trigonal Co5Ni2Ge4 [P3m1, no. 156] / PBEsol / density of states within about 0.4 eV of the Fermi level: 0.933 states/eV per atom / spin polarisation near the Fermi level: -25.24 % / largest spin moment on one atom: 1.052 μB
hexagonal Ba2YZn6 [P6/mmm, no. 191] / r²SCAN / nearest neighbours (Zn–Zn): 2.56 Å / nearest neighbours (Y–Zn): 3.23 Å / nearest neighbours (Ba–Zn): 3.40 Å
trigonal VNi2P2 [P-3m1, no. 164] / r²SCAN / mean Bader charge (V): 1.27 e / mean Bader charge (Ni): 0.12 e / mean Bader charge (P): -0.76 e
KUSiO5 [C2/c] / r2SCAN+U / theoretical least direct gap: 2.60 eV / theoretical band gap with spin-orbit coupling: 2.23 eV